DFT results

Within GAM, orthorhombic MoVN [Imma, No. 74] (keeping the TiMoN lattice) is found to have an electronic DOS in a window of about ±0.2 eV centered on the Fermi energy of 0.644 states/eV per atom. A (110) film of ScHf3Pt2 (about 8 Å thick (on the ordered crystal's own axes), with Y for the outermost Sc) was studied in HSE06, where its electronic DOS in a window of about ±0.2 eV centered on the Fermi energy equals 0.531 states/eV per atom.